First-principles data

| Crystal | measured | Method | Remark | Result |
|---|---|---|---|---|
| CdTe (110)/NdPdBi (110) heterointerface | - | r2SCAN+rVV10 with HSE06 band edges | 4f levels left out | valence-band offset (film minus the substrate) -1.32 eV; conduction-band offset (film minus the substrate) -0.24 eV |
| Ta2O5 (110)/BP (110) heterointerface | - | r2SCAN+rVV10 with HSE06 band edges | - | valence-band offset (film minus the substrate) -2.87 eV; conduction-band offset (film minus the substrate) -0.13 eV |
| Ag2BaS2 (0001)/Bi2Te3 (0001) heterointerface | - | r2SCAN+rVV10 with HSE06 band edges | - | valence-band offset (film minus the substrate) 0.270 eV; conduction-band offset (film minus the substrate) 1.99 eV |
| AgCl (100)/ZnSe (110) heterointerface | - | r2SCAN+rVV10 with HSE06 band edges | - | valence-band offset (film minus the substrate) -0.766 eV; conduction-band offset (film minus the substrate) -0.748 eV |
| Th3N4 (01-15)/CdBr2 (0001) heterointerface | - | r2SCAN+rVV10 with HSE06 band edges | - | valence-band offset (film minus the substrate) 3.68 eV; conduction-band offset (film minus the substrate) 2.02 eV |
| IrF3 (10-14)/ferroelectric orthorhombic HfO2 (110) heterointerface | - | r2SCAN+rVV10 with HSE06 band edges | - | valence-band offset (film minus the substrate) 1.63 eV; conduction-band offset (film minus the substrate) -1.18 eV |
| Sr2SnS4 (010)/Ba3SiO5 (112) heterointerface, lattice match 2 | - | r2SCAN+rVV10 with HSE06 band edges | - | valence-band offset (film minus the substrate) -0.387 eV; conduction-band offset (film minus the substrate) -1.74 eV |
| MoSe2 (0001)/SnO2 (101) heterointerface | - | r2SCAN+rVV10 with HSE06 band edges | - | valence-band offset (film minus the substrate) 2.73 eV; conduction-band offset (film minus the substrate) 1.28 eV |
| HfSiO4 (110)/BaGeO3 (001) heterointerface | - | r2SCAN+rVV10 with HSE06 band edges | - | valence-band offset (film minus the substrate) -0.74 eV; conduction-band offset (film minus the substrate) 1.05 eV |
| Fm-3m Mg2Si(111) on P-4m2 Ga2AsP(100) [zincblende (110)] | - | r2SCAN+rVV10 with HSE06 band edges | - | valence-band offset (film minus the substrate) 0.289 eV; conduction-band offset (film minus the substrate) -0.933 eV |
| R-3c GaF3(01-12) on P2/c ScTaO4(010) | - | r2SCAN+rVV10 with HSE06 band edges | - | valence-band offset (film minus the substrate) -2.66 eV; conduction-band offset (film minus the substrate) -0.689 eV |
| BP (110)/PbI2 (0001) [4H polytype] heterointerface | - | r2SCAN+rVV10 with HSE06 band edges | - | valence-band offset (film minus the substrate) 0.495 eV; conduction-band offset (film minus the substrate) 0.247 eV |
| Pnma MoO3(100) on P-3m1 HfSe2(0001) | - | r2SCAN+rVV10 with HSE06 band edges | - | valence-band offset (film minus the substrate) -2.94 eV; conduction-band offset (film minus the substrate) -0.73 eV |
| Pm-3m SrTiO3(100) on Pnma ThS2(100) | - | r2SCAN+rVV10 with HSE06 band edges | - | valence-band offset (film minus the substrate) -1.86 eV; conduction-band offset (film minus the substrate) -0.176 eV |
| InAs (110)/CaSe (100) heterointerface | - | r2SCAN+rVV10 with HSE06 band edges | - | valence-band offset (film minus the substrate) 1.14 eV; conduction-band offset (film minus the substrate) -1.42 eV |
| BiGaO3 (001)/CaO2 (001) heterointerface | - | r2SCAN+rVV10 with HSE06 band edges | - | valence-band offset (film minus the substrate) -0.27 eV; conduction-band offset (film minus the substrate) -2.44 eV |
| Ca2GeO4 (101)/hexagonal MoTe2 (0001) heterointerface | - | r2SCAN+rVV10 with HSE06 band edges | - | valence-band offset (film minus the substrate) -1.16 eV; conduction-band offset (film minus the substrate) 3.08 eV |
| NaI (100)/Te2SO7 (010) heterointerface | - | r2SCAN+rVV10 with HSE06 band edges | - | valence-band offset (film minus the substrate) 3.20 eV; conduction-band offset (film minus the substrate) 2.84 eV |
| rhombohedral BaTiO3 (11-20)/Ge (110) heterointerface | the interface of Ge with BaTiO3: conduction band offset = 0.1 eV (in size, approximate; epitaxial a-axis film on Ge with half-monolayer Sr template) | r2SCAN+rVV10 with HSE06 band edges | - | valence-band offset (film minus the substrate) -3.73 eV; conduction-band offset (film minus the substrate) -0.73 eV |
| ZnF2 (100)/SnO2 (110) heterointerface, lattice match 4 | - | r2SCAN+rVV10 with HSE06 band edges | - | valence-band offset (film minus the substrate) -1.00 eV; conduction-band offset (film minus the substrate) 2.30 eV |
| I-42d CaGeN2(001) on I-42m Cu2ZnGeS4(001) | - | r2SCAN+rVV10 with HSE06 band edges | - | valence-band offset (film minus the substrate) -0.54 eV; conduction-band offset (film minus the substrate) 1.81 eV |
| Pnnm In4Te3(010) on Fm-3m PbSe(100) | - | r2SCAN+rVV10 with HSE06 band edges | - | valence-band offset (film minus the substrate) 0.24 eV |